formula; symmetry; case; method; remark; result; experiment
O3PTl; P-31c; -; DFT-HSE06; -; calculated minimum direct energy gap 4.25 eV; -
B2ReSc2; P4/mbm; -; a learned potential, which relaxed it where DFT didn't; -; "equilibrium volume predicted by a machine-learned interatomic potential 12.89 Å3/atom; ΔEf (MLIP-only relaxation) -0.413 eV per atom; ML-predicted energy above hull at the ML-relaxed geometry 219 meV atom⁻¹"; -
ordered Zr0.5Ti0.5PCl; Pm; nanosheet, 3-layer; MACE-MPA-0+D3(BJ) (machine-learned potential); -; cleaving energy 0.3 J/m^2; -
chalcopyrite InLiTe2; -; (110) surface, slab thickness = 4.6 Å; DFT-PBE; -; surface electron affinity 3.9 eV; -
CrO3Sb; Pnma; -; a study of an altermagnet's splitting in HSE06 (with r²SCAN+U's k-mesh correction); from a coarse k-mesh; average altermagnetic splitting ⟨ΔE⟩ from HSE06 0.043 eV; -
In2Mg2Te5; P-3m1; -; r²SCAN with independent particles and rev-vdW-DF2's gap, where absorption reaches 1 per μm; by direct transitions alone, 0.49 eV above the indirect gap; photon energy at α = 1 × 10⁴ cm⁻¹ 0.80 eV; -
GaNi2Zn; Fm-3m; spin-paired calculation; DFT-r2SCAN; -; "modulus of rigidity (G) 41 GPa; Young modulus 115 GPa"; -
6H-CSi; P6_3mc; (11-20) in-plane biaxial strain of +2.4%; MEAM (force field); -; "elastic strain energy 17.43 meV atom⁻¹; average in-plane stress (tensile positive) 10.96 GPa"; -
BrClNa2O3; Pm; -; DFT-r2SCAN; -; "density 2.66 g/cm3; decomposition energy (negative if stable) 381 meV atom⁻¹; cohesive energy (E_coh) 2.65 eV per atom"; -
Mn2NaPrSe4; Imma; -; DFT-r2SCAN; 4f levels left out; calculated band gap 0.8 eV; -
AuCu2In; P3m1; -; PET-OMat-S (machine-learned potential); doubtful: it relaxed to a cell whose proportions differ from the given one's by over 8%; volume 17 Å3/atom; -
BCSc; P6_3/mmc; -; DFT-PBE; -; volume 9 Å3/atom; -
ZrTi2; P6/mmm; Y substituting for Zr, 25% Y; DFT-r2SCAN; -; electronic density of states near the Fermi level (within about 0.4 eV) 0.952 states/eV per atom; -
rock-salt PbSe; Fm-3m; -; GW (G0W0@PBE); -; calculated minimum direct band gap 0.778 eV; smallest direct gap = 0.29 eV (rocksalt, 300 K)
CoI6; P4_2/n; transition: Néel; PBE force theorem; -; force-theorem Weiss temperature -10 K; -
Br6CdTh; P-31c; -; r²SCAN+rVV10; -; magnetic moment per atom 0.0 μB/atom; -
ordered Rb0.5K0.5CuF3; P4/nbm; -; DFT-r2SCAN; -; volume 14 Å3/atom; -
Sn defect in Al32Ga16N48 (−1% strain); -; -; VASP (PBEsol, Makov-Payne); -; "(+/−) level depth 0.0641 eV; photoionisation energy 1.35 eV"; -
Zn2SiS4; I-42m; -; r²SCAN+rVV10; -; volume 20 Å3/atom; -
kyawthuite (BiO4Sb); -; -; DFT-r2SCAN; -; magnetic moment per atom 0.0 μB/atom; -
C2HfLu; R-3m; compare: unasked; BEEF-vdW; -; "BEEF-vdW formation energy -0.515 eV per atom; Bayesian error estimate for the energy of formation (BEEF-vdW) 0.177 eV per atom"; -
O9Sb2Sr3Zn; P-3m1; -; r²SCANh; -; magnetic moment per atom 0.0 μB/atom; -
Co3Cu3FeNb; P-4m2; under uniaxial strain of -3.6% in the [001] direction; DFT-PBEsol; -; magnetic moment per atom 0.6 μB/atom; -
phenacite-type Ge3N4; -; (0001) biaxial strain, ε∥ = +3%, ε⊥ = 0; DFT-PBEsol; -; "min. optical phonon freq. at Γ (imag. as negative) 105.9 cm⁻¹; average high-frequency dielectric constant 5.531"; -